Simulation summary

cubic Y4CuGa12 (Im-3m) was studied in DFT (r2SCAN), where its principal component of the electric field gradient at the yttrium site equals 4.41 ×10²¹ V/m², its EFG asymmetry (Y) equals 0.00 and its principal component of the electric field gradient at the copper site equals 0.00 ×10²¹ V/m². SnZnSe2 (R3m) was studied in r2SCAN+D3(BJ), where its formation energy equals -0.50 eV atom⁻¹. Within DFT (r2SCAN), tetragonal Mg4ZnGa5 (P4/mmm) is found to have an unscreened Drude plasma frequency ħω_p of 9.38 eV, a smallest principal value of unscreened ħω_p of 8.08 eV, a lowest plasmon energy of 13.37 eV, a −ε_1/ε_2 at 633 nm of 3.6, an opaque-surface solar absorptance α_sol of 12 % and a luminous transmittance T_lum for a 10 nm thin film of 29 %. Within DFT (r2SCAN), tetragonal BaPdZnSn2 (P4/nmm) is found to have a ρλ along the worst axis of 36.7 ×10⁻¹⁶ Ω m². cubic Cs2SCl6 (Fm-3m) was studied in r2SCAN+rVV10, where its calculated smallest direct gap equals 2.56 eV. S 2p3/2 core-level photoemission in rhombohedral CdInPS (R3m) was studied in hybrid DFT (HSE06), where its core-level binding energy referenced to the VBM equals 160.65 eV. Within DFT (r2SCAN), La on Hf's site next to Y on Hf's site in monoclinic HfO2 (P21/c) is found to have a metastable double acceptor level (-/2-) above E_v of 0.40 eV. Within DFT (r2SCAN), a neutral Zn vacancy in orthorhombic PdZnIn (Pnma) is found to have a net magnetic moment of the vacancy supercell relative to the pristine supercell of 0.00 Bohr magnetons. Ti6Nb3Pd (P21/m) was studied in DFT (r2SCAN), where its net spin moment equals 0.00 Bohr magnetons per atom. Within DFT (r2SCAN), cubic ScNi4Ga (F-43m) (remark: metallic, and in good metals electrons carry most of the heat) is found to have a κ_el at 300 K from the Wiedemann–Franz relation of 18 W/(m K), a bulk/shear modulus ratio of 2.77, a longitudinal sound velocity of 5.74 km/s, a transverse speed of sound of 2.83 km/s, a v_m of 3.18 km/s, a Debye temperature (Θ_D) of 407 K and a minimum lattice thermal conductivity κ_min of 1.2 W/(m K). Within DFT (r2SCAN), tetragonal YIrBN (P4/nmm) is found to have an incompressibility of 221 GPa. A Sr vacancy in monoclinic Sr2P6O17 (P21) (site 2a at 0.19 0 0.38, in the growth that favours it most) was studied in r2SCAN with HSE06 band edges, where its defect formation energy ΔH_D,q (q = 0, E_F = E_V) equals 4.30 eV, its defect formation energy ΔH_D,q (q = -1, E_F = E_V) equals 4.72 eV and its defect formation energy ΔH_D,q (q = -2, E_F = E_V) equals 7.64 eV. orthorhombic SrLuCuSe2S (Cmcm) was studied in DFT (r2SCAN), where its principal component of the electric field gradient at the selenium site equals 7.80 ×10²¹ V/m², its EFG asymmetry (Se) equals 0.07, its principal component of the electric field gradient at the sulfur site equals 4.05 ×10²¹ V/m², its EFG asymmetry (S) equals 0.66, its absolute value of the nuclear quadrupole coupling constant of sulfur equals 6.80 MHz and its position of the highest-frequency peak in the sulfur NQR spectrum equals 3.64 MHz. triclinic C10H10ClCrNO3 (P-1) was studied in r2SCAN+rVV10, where its calculated density equals 1.69 g/cc. The (101) surface of orthorhombic Zn2TiON2 (Cmc21) was studied in r2SCAN+rVV10, where its E_surf equals 1.78 J/m². tetragonal LaCuSi3 (I4mm) was studied in DFT (PBEsol), where its lowest zone-centre optic mode frequency (negative when imaginary) equals 116.7 cm⁻¹.